## TlNiTiTe3 (P2_1/m, monoclinic)
r²SCAN+rVV10 results
unit cell volume (Z = 2): 313.4 Å³

## LiMoCl6 (R-3, rhombohedral)
PBEsol results
cell volume (hexagonal axes, 24 atoms): 530.2 Å³

## NiCo3Al4 (P4/mmm, tetragonal)
WC results
unit cell volume (8 atoms): 91.90 Å³

## Mg2Zn17 (R-3m, rhombohedral)
r2SCAN results
volume of the conventional unit cell (hexagonal axes): 868.1 Å³
number of atoms in the cell: 57

## EuGe2-type CaSi2
PBEsol results
unit cell volume: 62.66 Å³
number of formula units Z: 1

## ordered CdSe0.4Te0.6 (I-4m2, tetragonal)
PET-OMAD-S+D3(BJ) (machine-learned potential) results
cell volume: 611.9 Å³
number of atoms in the cell: 20

## Ba2BiTaO6 (P4/mmm, tetragonal)
r2SCAN results
conventional cell volume (10 atoms): 158.8 Å³

## brownmillerite Sr2Fe2O5 (Ima2, orthorhombic)
r²SCAN+U results
cell volume: 489.6 Å³
number of atoms in the cell: 36
volume per atom: 13.60 Å³

## half-Heusler DyNiSb
PBEsol results
conventional cell volume: 246.7 Å³
number of formula units Z: 4

## HgReO4 (P-1, triclinic)
r²SCAN+rVV10 results
unit-cell volume: 198.6 Å³
number of formula units Z: 2

## Mg2ZnHg3Se3Te3 (Cm, monoclinic)
HISS results
unit-cell volume (Z = 2): 717.0 Å³

## Na2CrZr2Se6 (C2/m, monoclinic)
r2SCAN results
volume of the unit cell (Z = 2): 538.6 Å³